{"compound": "VZn3Cu2", "space_group": "P4/mmm", "method": "DFT-r2SCAN", "atomic volume [Å3/atom]": 12.7}